First-principles data

[r2SCAN] Hf4PdCu (space group P4/mmm): cell volume = 113.5 Å³, number of atoms in the cell = 6
[r2SCAN] BaMoSbO6 (space group P312): cell volume (Z = 1) = 140.8 Å³, volume per atom = 15.65 Å³
[PBEsol] ordered CsYHgSe1.5S1.5 (space group Cm): cell volume = 706.3 Å³, number of atoms in the cell = 24
[r2SCAN] Hg2SeTe (space group Fdd2): cell volume = 1041 Å³, number of formula units Z = 8, volume per atom = 32.53 Å³
[r2SCAN] Al5InN6 (space group P4/mmm): cell volume (12 atoms) = 109.7 Å³
[HSE06+D3(BJ)] MgHg2Cl6 (space group C2/m): cell volume (Z = 2) = 433.2 Å³, volume per atom = 24.07 Å³
[r²SCAN+rVV10] GeW2S6 (space group P-6m2): cell volume = 173.0 Å³, number of atoms in the cell = 9
[r²SCAN+rVV10] PbThTe (space group I4/mmm): cell volume = 364.1 Å³, number of atoms in the cell = 12
[r²SCAN+rVV10] PtAuSe3 (space group P2/m): cell volume (Z = 2) = 243.1 Å³
[LDA] MoFeGa2Ge2 (space group P-4m2): cell volume = 91.04 Å³, number of formula units Z = 1
[r2SCAN] PdPt2Bi2 (space group R-3m): cell volume (hexagonal axes) = 320.6 Å³, number of formula units Z = 3, volume per atom = 21.37 Å³
[PET-OMAD-S (machine-learned potential)] α-LiH2N (space group I-4): cell volume = 246.4 Å³, number of atoms in the cell = 32
[HSE06] TaW2Mo (space group Imm2): cell volume = 129.2 Å³, number of atoms in the cell = 8
[optPBE-vdW] RbAgO2 (space group Cmcm): cell volume = 345.8 Å³, number of formula units Z = 4, volume per atom = 21.62 Å³
[rVV10] CO2 (space group R-3m) (remark: doubtful: two programs disagree under rVV10): cell volume (hexagonal axes) = 123.7 Å³, number of atoms in the cell = 9
[r2SCAN] Pd4Ni2Si3 (space group Amm2): cell volume (18 atoms) = 234.5 Å³, volume per atom = 13.03 Å³
[r2SCAN] Y4CuS3 (space group Cmmm): cell volume (Z = 2) = 347.0 Å³
[PET-OMat-S (machine-learned potential)] cubic Cu2Se (space group Fm-3m): cell volume (12 atoms) = 197.8 Å³
[r2SCAN] TaAgAu4 (space group P4/mmm): cell volume (6 atoms) = 104.6 Å³
[r2SCAN] NaBaAg (space group P-6m2): cell volume (3 atoms) = 106.4 Å³
[SevenNet-0 (machine-learned potential)] YFeNi2Pt2 (space group Amm2): cell volume (12 atoms) = 190.7 Å³
[PBEsol] HfZr2C (space group C2/c): cell volume (Z = 4) = 292.9 Å³
[r2SCAN] Fe4AlSi3 (space group P4/mmm): cell volume = 82.80 Å³, number of formula units Z = 1
[PET-OMat-S (machine-learned potential)] PdPt5Fe2 (space group I4/mmm) (remark: not the ground state): cell volume = 237.6 Å³, number of atoms in the cell = 16